At the DFT (r2SCAN) level, Sc<sub>4</sub>HfCo<sub>5</sub> (No. 123) shows a volume of the conventional unit cell of 155.6 Å³ and a number of formula units Z of 1.

At the DFT (r2SCAN) level, Hg<sub>4</sub>Te<sub>3</sub>S (No. 121) shows a unit-cell volume of 526.9 Å³ and a number of formula units Z of 2.

According to DFT (r2SCAN), W<sub>2</sub>AlGe<sub>3</sub> (No. 99) has a cell volume V of 90.00 Å³ and a number of atoms in the cell of 6.

According to PET-OMat-S (machine-learned potential), ordered Ge<sub>0.5</sub>Sn<sub>2.5</sub>N<sub>4</sub> (No. 166) has a unit-cell volume (hexagonal axes) of 549.2 Å³ and a number of atoms in the cell of 42.